r²SCAN+rVV10 predicts that Cs2I3 (P4/mmm) has a total magnetization per formula unit of 0.00 μB. r²SCAN+rVV10 predicts that NaAuSe (Cmcm) has a total spin moment of 0.00 μB/formula unit. r2SCAN predicts that BaNb2Si4O14 (Cmm2) has a total magnetic moment of 0.00 μB per formula unit. r2SCAN predicts that Ag2InGaS4 (I-4) has a total spin moment of 0.00 μB per formula unit. PBEsol gives Lu4Nb5Mo3Ga6C6 (Cm) a net moment per formula unit of 0.00 μB. r2SCAN gives CrAu2 (C2/m) a magnetic moment of 0.00 μB per formula unit. PBE predicts that Cs6Pd2Pt (P-6) has a total spin moment per formula unit of 0.00 μB. r2SCAN gives cesium orthotitanate (I-4) a magnetic moment per formula unit of 0.00 μB. r2SCAN predicts that ErZnF5 (C2/c) (remark: 4f moments left out) has a total magnetic moment per formula unit of 0.00 μB. r²SCAN+rVV10 predicts that CsCoAmSe3 (Cmcm) has a total magnetic moment of 0.00 μB/formula unit. r2SCAN gives Mn2Fe3Sb4 (P42/m) a net magnetic moment of 14.62 μB/formula unit. r²SCAN+rVV10 predicts that Rb2LiNp2Se6 (C2/m) has a net moment per formula unit of 0.00 μB. r2SCAN gives TaNb3Mn8 (P1) a total magnetic moment of 0.49 μB per formula unit. r2SCAN predicts that Al2Sn3F12 (C2/m) has a total magnetic moment of 0.00 μB per formula unit. r²SCANh gives NiPtS2 (Pmna) a magnetic moment of 0.00 μB/formula unit. r²SCAN+U predicts that dimanganese silicate (I-42d) has a total magnetic moment of 0.00 μB per formula unit. r²SCAN+U predicts that Li2CoCrO4 (Imma) has a total magnetization per formula unit of 0.00 μB. r²SCAN+rVV10 gives CsKGe2I6 (R3) a total magnetic moment of 0.00 μB per formula unit. r²SCAN+rVV10 gives RbPbBr3 (P-1) a net moment per formula unit of 0.00 μB. PBE+U gives Na2Ni2B2O7 (Cc) a total spin moment per formula unit of 0.00 μB. r²SCAN+rVV10 predicts that Rb3Hg2F7 (Cmcm) has a total magnetic moment of 0.00 μB/formula unit. r2SCAN predicts that Li5Pd4Pt (R-3m) has a total magnetic moment of 0.00 μB per formula unit. r²SCAN+rVV10 gives NbCoB2 (Pnma) a total magnetization per formula unit of 0.00 μB. r2SCAN gives Ti3SnN (Cmcm) a magnetic moment of 0.00 μB per formula unit. HSE06 predicts that LaFe2Si (R-3m) (remark: other calculations of this phase find no net moment) has a total magnetic moment per formula unit of 4.45 μB. r2SCAN predicts that TaNb7Mn16Sn8 (Fm-3m) has a magnetic moment per formula unit of 43.72 μB. r2SCAN predicts that NiRhAs6 (C2/m) has a magnetic moment per formula unit of 0.00 μB. r2SCAN predicts that Cu6In (P3m1) has a net magnetic moment of 0.00 μB/formula unit. r2SCAN gives Ti2Rh6B (Fm-3m) a total spin moment of 0.00 μB per formula unit. r²SCAN+U+rVV10 predicts that AlMoI2Br4 (Pmc21) has a net moment per formula unit of 0.00 μB. r²SCAN+rVV10 predicts that Cs3AlP2 (Ibam) has a magnetic moment per formula unit of 0.00 μB. r2SCAN predicts that Ti4MoAl3 (I4/mmm) has a total magnetization per formula unit of 0.00 μB.